Simulation summary

Formula & Symmetry & Theory & Result \\
\hline
rock-salt ZrC & Fm-3m & PW91 & unit cell volume 103.8 Å³; number of atoms in the cell 8 \\
Mg5SSe4 & I-4m2 & WC & unit cell volume 522.0 Å³; number of atoms in the cell 20 \\
Cd$_3$PbS$_2$Se$_2$ & No. 6 & PET-OMat-S (machine-learned potential) & unit cell volume 243.1 Å³; number of atoms in the cell 8 \\
Zn$_2$PBr & No. 156 & r2SCAN+D3(BJ) & unit cell volume 93.12 Å³; number of atoms in the cell 4 \\
OsNCl3 & P42nm & rev-vdW-DF2 & unit cell volume (Z = 4) 432.6 Å³; volume per atom 21.63 Å³ \\
Pt2SeS & Fmmm & GGA-PBEsol & unit cell volume 632.7 Å³; number of atoms in the cell 32 \\
CaLa$_3$Pd$_2$Si$_2$ & No. 1 & r2SCAN meta-GGA & unit cell volume (Z = 2) 415.0 Å³ \\
WMoC & No. 160 & PET-OMat-S (machine-learned potential) & unit cell volume (hexagonal axes) 112.4 Å³; number of atoms in the cell 9 \\
Ga$_4$NP$_2$As & No. 25 & r2SCAN meta-GGA & unit cell volume 146.1 Å³; number of atoms in the cell 8 \\
CuGaBr$_4$ & No. 5 & r2SCANh & unit cell volume 358.7 Å³; number of atoms in the cell 12 \\
NbWMo$_2$S$_8$ & No. 187 & PBE+D3(BJ) & unit cell volume 211.7 Å³; number of formula units Z 1 \\
MnAs & Pnma & GGA-PBEsol & unit cell volume (8 atoms) 108.5 Å³; volume per atom 13.56 Å³ \\
HfWTi$_3$C$_5$ & No. 160 & GGA-PBE & unit cell volume (hexagonal axes) 320.8 Å³; number of formula units Z 3 \\
ZnCu & Pmma & DFT-LDA & unit cell volume 47.63 Å³; number of atoms in the cell 4 \\
In$_2$B$_2$N$_3$P & No. 44 & PET-OMat-S (machine-learned potential) & unit cell volume 208.1 Å³; number of atoms in the cell 16; volume per atom 13.00 Å³ \\
GdTa$_2$Ge$_2$ & No. 123 & r2SCAN meta-GGA & unit cell volume (5 atoms) 97.90 Å³; volume per atom 19.58 Å³ \\
Cu$_2$InGaSe$_4$ & No. 82 & PBE0 & unit cell volume (16 atoms) 374.8 Å³ \\
AlSF & P4/nmm & rev-vdW-DF2 & unit cell volume (6 atoms) 80.46 Å³ \\
BaCu & No. 194 & rev-vdW-DF2 & unit cell volume 276.1 Å³; number of atoms in the cell 8 \\
Ta$_2$AlC MAX phase & - & RPBE & unit cell volume (Z = 2) 117.4 Å³ \\
LuCu4Be & R3m & r2SCAN meta-GGA & unit cell volume (hexagonal axes) 235.4 Å³; number of atoms in the cell 18 \\
Zn2Sn2AsP3 & C2 & r2SCAN meta-GGA & unit cell volume (16 atoms) 371.8 Å³; volume per atom 23.24 Å³ \\
BaSrTiTe$_2$Se$_2$ & No. 4 & PBE0+SOC & unit cell volume 484.1 Å³; number of atoms in the cell 14; volume per atom 34.58 Å³ \\
VMo$_3$N$_4$ & No. 194 & MACE-MPA-0 (machine-learned potential) & unit cell volume 155.3 Å³; number of atoms in the cell 16 \\